First-principles data

r2SCAN+rVV10 gives CsPuGeS3 (P21/m) a magnetisation of 0.32 T.